CuPt<sub>2</sub>ScO<sub>6</sub> [Cm, #8] was studied in r2SCAN meta-GGA, where its total spin moment equals 0.03 μB per formula unit. Within r2SCAN meta-GGA, RbLiIn2O4 [R3m] is found to have a total spin moment per formula unit of 0.00 μB.